{"compound": "CaScCuS3", "space_group": "Cmcm, no. 63", "method": "r²SCAN", "cell volume V [Å³]": 456.2, "number of formula units Z": 4}
{"compound": "Cd2Ni3Si", "space_group": "R-3m, no. 166", "method": "PET-OMat-S (machine-learned potential)", "cell volume (hexagonal axes) [Å³]": 251.1, "number of formula units Z": 3, "volume per atom [Å³]": 13.95}
{"compound": "Fe7Co5PtNi", "space_group": "P4mm", "method": "MACE-MPA-0 (machine-learned potential)", "volume of the unit cell [Å³]": 168.6, "number of formula units Z": 1}
{"compound": "RbLaTiSe4", "space_group": "P21/m, no. 11", "method": "r2SCAN+rVV10", "volume of the conventional unit cell [Å³]": 432.7, "number of formula units Z": 2, "volume per atom [Å³]": 30.91}
{"compound": "KBa2Ge3SbSe", "space_group": "C2/m, no. 12", "method": "r2SCAN+rVV10", "unit-cell volume (Z = 4) [Å³]": 1020}
{"compound": "orthorhombic perovskite MgTiO3", "space_group": "Pnma, no. 62", "method": "HSE06", "volume of the conventional unit cell [Å³]": 195.3, "number of atoms in the cell": 20}
{"compound": "HfIr2Zn", "space_group": "Fm-3m", "method": "r²SCAN", "unit cell volume (16 atoms) [Å³]": 246.4}
{"compound": "Sr2Cu2MgTiS6", "space_group": "P21/c, no. 14", "method": "r2SCAN+rVV10", "unit cell volume (Z = 2) [Å³]": 458.4}
{"compound": "CaSi2", "space_group": "P63/mmc, no. 194", "method": "HSE06+D3", "volume of the unit cell [Å³]": 128.3, "number of formula units Z": 2}
{"compound": "PdNiCuSn", "space_group": "Pmmm, no. 47", "method": "SevenNet-0 (machine-learned potential)", "conventional cell volume (4 atoms) [Å³]": 58.52, "volume per atom [Å³]": 14.63}
{"compound": "OsSbO5", "space_group": "P21/c, no. 14", "method": "r2SCAN+rVV10", "volume of the conventional unit cell [Å³]": 310.2, "number of atoms in the cell": 28}
{"compound": "hcp Al", "space_group": "P63/mmc, no. 194", "method": "r²SCAN", "unit cell volume [Å³]": 32.04, "number of atoms in the cell": 2}